LDA predicts that V$_{3}$B$_{2}$ (P4/mbm, No. 127) has a volume of the conventional unit cell of 94.15 Å³ and a number of atoms in the cell of 10. r2SCAN+rVV10 gives C13H13F2IN2 (P-1) a volume of the conventional unit cell of 625.6 Å³, a number of atoms in the cell of 62 and a volume per atom of 10.09 Å³. r2SCAN+rVV10 gives CuAs$_{7}$PS$_{7}$Br (P2$_{1}$/c, No. 14) a volume of the conventional unit cell (68 atoms) of 1763 Å³. r²SCAN predicts that CdAgP (F-43m, No. 216) has a volume of the conventional unit cell (12 atoms) of 243.4 Å³. PW91 predicts that MgCdTe$_{2}$ (P4/mmm, No. 123) has a volume of the conventional unit cell of 112.4 Å³ and a number of formula units Z of 1. PBEsol predicts that NiTi (I4/mmm) has a volume of the conventional unit cell of 417.8 Å³, a number of atoms in the cell of 32 and a volume per atom of 13.06 Å³. PET-OMAD-S (machine-learned potential) gives TaNbO5 (I4mm) a volume of the conventional unit cell of 263.6 Å³, a number of atoms in the cell of 14 and a volume per atom of 18.83 Å³. r²SCAN predicts that Sn$_{2}$InLa$_{2}$ (P4/mbm, No. 127) has a volume of the conventional unit cell (Z = 2) of 305.3 Å³ and a volume per atom of 30.53 Å³.